Simulation summary

NH4NaLi2Lu3Be2F17 in P31c | DFT (r2SCAN) | net magnetic moment 0.00 μB per formula unit
BeAl2VO6 in Pnma | r2SCAN+U (remark: the magnetic order is undecided) | total magnetic moment per formula unit 1.0 μB
RbCoScS3 in P21/m | DFT (r2SCAN) | net moment per formula unit 0.00 μB
V4Fe3AgO12 in R-3 | PBE+U (remark: another spin order may be lower) | net magnetic moment 15.0 μB/formula unit
Sc5MnCu4 in P4/mmm | EV93 (remark: other calculations of this phase find no net moment) | net magnetic moment 1.51 μB per formula unit
La5Sc in Cmcm | DFT-LDA | net magnetic moment 0.00 μB/formula unit
fct CoPt | DFT (PBE) | net magnetic moment 2.24 μB per formula unit
La7Ni3 in P63mc | DFT (r2SCAN) | total spin moment 0.00 μB/formula unit
MnAsSe4 in P-1 | HSE12s (remark: another spin order may be lower) | net moment per formula unit 2.53 μB
La2FeRhO6 in R-3 | r2SCAN+U | total spin moment 0.00 μB per formula unit
Ca2Y3NpN6 in C2/m | DFT (r2SCAN) | net magnetic moment 0.00 μB per formula unit
RbNaZnTe2 in C2/c | r2SCAN+rVV10 | net moment 0.00 μB/formula unit
ReCl4 in Cmmm | BEEF-vdW | total spin moment 0.00 μB/formula unit
Ba2CaLa5Ga12 in R-3m | r2SCAN+rVV10 | total spin moment 0.00 μB/formula unit
inverse spinel zinc orthostannate in Imma | hybrid DFT (HSE06) | magnetic moment per formula unit 0.00 μB
TlCr3S5 in C2/m | DFT (r2SCAN) | total magnetic moment 0.00 μB/formula unit
Ta2WVS8 in Pmm2 | rVV10 (remark: another spin order may be lower) | magnetic moment 1.77 μB/formula unit
Cs4OCl2 in Cmmm | r2SCAN+rVV10 | total magnetization 0.00 μB per formula unit
CoFe2(AsO4)2(OH)2·4H2O in P21/c | r2SCAN+U | net moment 3.00 μB/formula unit
L12 Ni3Pd | DFT (r2SCAN) | magnetic moment 2.66 μB/formula unit
beta-copper(II) pyrophosphate | r2SCAN+U | total magnetic moment 0.00 μB/formula unit
Na2ZrS3 in C2/m | r2SCAN+rVV10 | net magnetic moment 0.00 μB/formula unit
Np2Pd2In in P4/mbm | DFT (r2SCAN) | magnetic moment 0.00 μB per formula unit
PdPtNi2 in R-3m | DFT (PBE) (remark: another spin order may be lower) | magnetic moment per formula unit 2.11 μB
Ca2CoO4 in I4/mmm | DFT (r2SCAN) (remark: the magnetic order is undecided) | net moment m per formula unit 0.00 Bohr magnetons
VCr3Ru4Pt3Be3 in P4mm | DFT (r2SCAN) | magnetic moment 0.00 μB per formula unit
TiGaO3 in R3c | SCAN (remark: another spin order may be lower) | magnetic moment 1.00 μB per formula unit
triiron silicide in Pm-3n | revPBE | total magnetic moment 6.54 μB per formula unit
tricobalt tetroxide in Fd-3m | hybrid DFT (HSE06) | net moment m per formula unit 0.00 Bohr magnetons
Rb2KVF7 in P4/mbm | DFT (r2SCAN) (remark: another spin order may be lower) | net magnetic moment 1.00 μB/formula unit
Mg2Pd in I4/mcm | DFT (r2SCAN) | net moment 0.00 μB/formula unit
PbV3O6(PO4) in P1 | r2SCAN+U (remark: the magnetic order is undecided) | magnetic moment 2.00 μB/formula unit